Task: estimate the TPSS result for YScTaNbO8 in P2.
Answer: cell volume V 148.7 Å³ and number of atoms in the cell 12

Task: estimate the HSE03+SOC result for Hf2WN3 in Immm.
Answer: cell volume V (Z = 2) 132.6 Å³

Task: estimate the r2SCAN result for CsRb3S2 in P-4m2.
Answer: cell volume V 244.3 Å³, number of formula units Z 1 and volume per atom 40.72 Å³

Q: What does PBEsol give for KNCO in R3m?
A: The cell volume V (hexagonal axes) is 234.7 Å³ and the number of atoms in the cell is 12.

Q: What does CHGNet 0.3.0 (machine-learned potential) give for rock-salt InN in Fm-3m?
A: The cell volume V is 105.6 Å³ and the number of atoms in the cell is 8.

Task: estimate the EAM (force field) result for TiPdAl in P63/mmc.
Answer: cell volume V (6 atoms) 102.0 Å³

Q: What does r2SCAN+rVV10 give for CaCl2-type PtO2?
A: The cell volume V is 63.66 Å³ and the number of atoms in the cell is 6.

Q: What does r2SCAN give for L12 FeNi3 in Pm-3m?
A: The cell volume V is 43.32 Å³ and the number of formula units Z is 1.